First-principles data

1. rock salt cesium hydride: r2SCAN theoretical lowest direct bandgap 2.68 eV [observed: band gap 4.4 eV (at zero pressure)]
2. PdMgLi2F6 [#1]: HSE06 theoretical lowest direct bandgap 3.72 eV, theoretical electronic band gap Eg with SOC included 3.63 eV